Computed values

TaWCo$_6$ [P-6m2] by r²SCAN → density of states at the Fermi level with spin-orbit coupling 0.54 per eV per atom, atomisation energy per atom including spin-orbit effects 5.36 eV/atom
ordered Rb$_{0.5}$K$_{0.5}$ReO$_4$ [C2/m] by r²SCAN → Rb 4p electron count per atom (filled states) 6.0, centroid of the occupied Rb 4p PDOS (E$_{VBM}$ = 0) -7.69 eV, K 3p electron count per atom (filled states) 6.0, centroid of the occupied K 3p PDOS (E$_{VBM}$ = 0) -10.19 eV, Re 5d electron count per atom (filled states) 3.9, centroid of the occupied Re 5d PDOS (E$_{VBM}$ = 0) -3.80 eV
wurtzite GaN [P63mc], Ca on Ga's site next to Mg on Ga's site by HSE06 → binding energy E$_b$ (positive if bound) for E$_F$ = E$_v$ + E$_g$/2 -0.52 eV, binding energy E$_b$ (positive if bound) for n-type limit, E$_F$ = E$_c$ -0.52 eV, binding energy E$_b$ (positive if bound) for neutral pair from neutral constituents 0.52 eV
Nd$_2$SBr$_2$ [R-3m] by rev-vdW-DF2 → mean atomic volume 28.5 Å3/atom
C15H13F [Cc], S on F's site, in equilibrium with the phases into which the crystal would decompose by r²SCAN+rVV10 with HSE06 band edges → formation energy ΔE$_f$ with the Fermi level at the center of the bandgap 0.54 eV
NbVInC [P6$_3$mc] by r²SCAN → rigidity modulus 106 GPa, Young's modulus 260 GPa
BaAgCdCl$_6$ [C2] by r²SCAN+rVV10 → formation energy from the elements -1.61 eV/atom
ScRh$_6$SiAs$_3$ [P-6m2] by r²SCAN → electric field gradient V$_{zz}$ at Sc -1.03 ×10²¹ V/m², asymmetry parameter of the electric field gradient at Sc 0.00, magnitude of e²qQ/h at the Sc site 5.46 MHz, maximum scandium nuclear quadrupole resonance (NQR) frequency 1.17 MHz, electric field gradient V$_{zz}$ at Si -0.35 ×10²¹ V/m², asymmetry parameter of the electric field gradient at Si 0.00